Computed values

compound & symmetry & functional & electron mass (in the ab plane) [m_e] & electron mass (along c) [m_e] \\
\hline
NaCu2CmF8 & I422 & r²SCAN & 5.2 & 1.8 \\